We ran DFT-r2SCAN on monoclinic CaYAl3O7 [P2_1] (remark: signs depend on the cell's orientation) and found that its purely electronic Pockels coefficient r63 is -0.12 pm/V, its purely electronic Pockels coefficient r32 is 0.01 pm/V, its purely electronic Pockels coefficient r52 is -0.12 pm/V, its purely electronic Pockels coefficient r22 is -0.12 pm/V, its purely electronic Pockels coefficient r41 is -0.12 pm/V and its purely electronic Pockels coefficient r43 is 0.01 pm/V.
When tetragonal CuAuAl2Te4 [I-4] is calculated with r²SCAN and r²SCAN+rVV10 (remark: signs depend on the cell's orientation), the purely electronic Pockels coefficient r41 is 2.83 pm/V, the purely electronic Pockels coefficient r63 is 2.77 pm/V, the purely electronic Pockels coefficient r13 is 0.16 pm/V and the purely electronic Pockels coefficient r51 is 0.16 pm/V.
When orthorhombic ScTaO4 (scandium tantalate) [Pnc2] is calculated with DFT-r2SCAN (remark: signs depend on the cell's orientation), the purely electronic Pockels coefficient r33 is 0.34 pm/V, the purely electronic Pockels coefficient r42 is 0.51 pm/V, the purely electronic Pockels coefficient r23 is 0.48 pm/V, the purely electronic Pockels coefficient r13 is 0.34 pm/V and the purely electronic Pockels coefficient r51 is 0.37 pm/V.
We ran r²SCAN and r²SCAN+rVV10 on orthorhombic CrO3 (chromium trioxide) [Ama2] (remark: signs depend on the cell's orientation) and found that its purely electronic Pockels coefficient r51 is -2.15 pm/V, its purely electronic Pockels coefficient r13 is -1.38 pm/V, its purely electronic Pockels coefficient r42 is -0.22 pm/V, its purely electronic Pockels coefficient r33 is 0.12 pm/V and its purely electronic Pockels coefficient r23 is -0.21 pm/V.
We ran r²SCAN and r²SCAN+rVV10 on MgBeSn2As4 [I-4] (remark: signs depend on the cell's orientation) and found that its purely electronic Pockels coefficient r63 is -2.40 pm/V, its purely electronic Pockels coefficient r41 is -2.41 pm/V, its purely electronic Pockels coefficient r51 is -1.13 pm/V and its purely electronic Pockels coefficient r13 is -1.13 pm/V.
We ran DFT-r2SCAN on tetragonal ZnBeGe2N4 [I-4] (remark: signs depend on the cell's orientation) and found that its purely electronic Pockels coefficient r41 is 0.66 pm/V, its purely electronic Pockels coefficient r63 is 0.68 pm/V, its purely electronic Pockels coefficient r13 is -0.04 pm/V and its purely electronic Pockels coefficient r51 is -0.04 pm/V.
We ran DFT-r2SCAN on Y4Al4O11 [Pm] (remark: signs depend on the cell's orientation) and found that its purely electronic Pockels coefficient r11 is 0.24 pm/V, its purely electronic Pockels coefficient r33 is 0.54 pm/V, its purely electronic Pockels coefficient r31 is -0.60 pm/V, its purely electronic Pockels coefficient r51 is 1.17 pm/V, its purely electronic Pockels coefficient r13 is 1.17 pm/V and its purely electronic Pockels coefficient r53 is -0.56 pm/V.
We ran DFT-r2SCAN on tetragonal ZrTiSnO6 [P4_2nm] (remark: signs depend on the cell's orientation) and found that its purely electronic Pockels coefficient r33 is -0.18 pm/V, its purely electronic Pockels coefficient r13 is -0.49 pm/V and its purely electronic Pockels coefficient r51 is -0.43 pm/V.
When tetragonal ScGaMoO6 [P4_2nm] is calculated with DFT-r2SCAN (remark: signs depend on the cell's orientation), the purely electronic Pockels coefficient r33 is 0.90 pm/V, the purely electronic Pockels coefficient r13 is 0.67 pm/V and the purely electronic Pockels coefficient r51 is 0.63 pm/V.
We ran r²SCAN and r²SCAN+rVV10 on MgSnAsP [I212121] (remark: signs depend on the cell's orientation) and found that its purely electronic Pockels coefficient r63 is -4.01 pm/V, its purely electronic Pockels coefficient r41 is -3.75 pm/V and its purely electronic Pockels coefficient r52 is -3.74 pm/V.
We ran DFT-r2SCAN on 6H-SiC [P63mc] (remark: signs depend on the cell's orientation) and found that its purely electronic Pockels coefficient r13 is -0.54 pm/V and its purely electronic Pockels coefficient r51 is -0.52 pm/V.
When orthorhombic Ag2SiO3 (silver metasilicate) [P2_12_12_1] is calculated with DFT-r2SCAN (remark: signs depend on the cell's orientation), the purely electronic Pockels coefficient r52 is -0.05 pm/V, the purely electronic Pockels coefficient r41 is -0.05 pm/V and the purely electronic Pockels coefficient r63 is -0.05 pm/V.
We ran r²SCAN and r²SCAN+rVV10 on Ag2CdI4 [I-42m] (remark: signs depend on the cell's orientation) and found that its purely electronic Pockels coefficient r41 is 1.91 pm/V and its purely electronic Pockels coefficient r63 is 1.92 pm/V.
We ran DFT-r2SCAN on TeO2 [Ima2] (remark: signs depend on the cell's orientation) and found that its purely electronic Pockels coefficient r51 is 1.88 pm/V, its purely electronic Pockels coefficient r33 is -0.14 pm/V, its purely electronic Pockels coefficient r23 is -0.28 pm/V, its purely electronic Pockels coefficient r13 is 1.31 pm/V and its purely electronic Pockels coefficient r42 is -0.36 pm/V.
We ran DFT-r2SCAN on GaAl2N3 [Cc] (remark: signs depend on the cell's orientation) and found that its purely electronic Pockels coefficient r33 is 0.32 pm/V, its purely electronic Pockels coefficient r11 is -0.23 pm/V and its purely electronic Pockels coefficient r23 is -0.17 pm/V.
We ran DFT-r2SCAN on YInO3 [P63cm] (remark: signs depend on the cell's orientation) and found that its purely electronic Pockels coefficient r33 is -0.09 pm/V, its purely electronic Pockels coefficient r51 is 0.19 pm/V and its purely electronic Pockels coefficient r13 is 0.19 pm/V.
We ran DFT-r2SCAN on monoclinic Ga4SnS7 [Pc] (remark: signs depend on the cell's orientation) and found that its purely electronic Pockels coefficient r33 is -1.83 pm/V, its purely electronic Pockels coefficient r23 is 0.80 pm/V, its purely electronic Pockels coefficient r31 is -0.20 pm/V, its purely electronic Pockels coefficient r51 is 0.63 pm/V, its purely electronic Pockels coefficient r11 is 0.05 pm/V and its purely electronic Pockels coefficient r13 is 0.63 pm/V.
We ran r²SCAN and r²SCAN+rVV10 on hexagonal Cd(OH)Cl (cadmium hydroxychloride) [P6_3mc] (remark: signs depend on the cell's orientation) and found that its purely electronic Pockels coefficient r33 is -1.39 pm/V, its purely electronic Pockels coefficient r51 is 0.28 pm/V and its purely electronic Pockels coefficient r13 is 0.27 pm/V.
When monoclinic Ag2SiS3 [Cc] is calculated with DFT-r2SCAN (remark: signs depend on the cell's orientation), the purely electronic Pockels coefficient r11 is 1.19 pm/V, the purely electronic Pockels coefficient r21 is -1.22 pm/V, the purely electronic Pockels coefficient r62 is -1.33 pm/V, the purely electronic Pockels coefficient r51 is 0.47 pm/V, the purely electronic Pockels coefficient r42 is 1.13 pm/V and the purely electronic Pockels coefficient r23 is 1.08 pm/V.
When orthorhombic Zn2SnGeN4 [Pmn2_1] is calculated with DFT-r2SCAN (remark: signs depend on the cell's orientation), the purely electronic Pockels coefficient r13 is -0.39 pm/V, the purely electronic Pockels coefficient r23 is -0.09 pm/V, the purely electronic Pockels coefficient r33 is -0.06 pm/V, the purely electronic Pockels coefficient r51 is -0.39 pm/V and the purely electronic Pockels coefficient r42 is -0.08 pm/V.
We ran r²SCAN and r²SCAN+U on SrNiO3 [P63mc] (remark: signs depend on the cell's orientation) and found that its purely electronic Pockels coefficient r33 is 0.08 pm/V, its purely electronic Pockels coefficient r13 is 0.32 pm/V and its purely electronic Pockels coefficient r51 is 0.18 pm/V.
When Ca4BiAsO [I4mm] is calculated with DFT-r2SCAN (remark: signs depend on the cell's orientation), the purely electronic Pockels coefficient r13 is 0.25 pm/V, the purely electronic Pockels coefficient r33 is -0.54 pm/V and the purely electronic Pockels coefficient r51 is 0.27 pm/V.
We ran DFT-r2SCAN on LuBiO3 [R3c] (remark: signs depend on the cell's orientation) and found that its purely electronic Pockels coefficient r33 is -0.74 pm/V, its purely electronic Pockels coefficient r13 is -1.32 pm/V, its purely electronic Pockels coefficient r51 is -1.36 pm/V and its purely electronic Pockels coefficient r22 is -0.67 pm/V.
We ran r²SCAN and r²SCAN+rVV10 on Mg3Si4O10(O2) [Cc] (remark: signs depend on the cell's orientation) and found that its purely electronic Pockels coefficient r33 is 0.01 pm/V, its purely electronic Pockels coefficient r62 is 0.00 pm/V, its purely electronic Pockels coefficient r13 is 0.00 pm/V, its purely electronic Pockels coefficient r23 is 0.00 pm/V, its purely electronic Pockels coefficient r42 is 0.00 pm/V and its purely electronic Pockels coefficient r51 is 0.00 pm/V.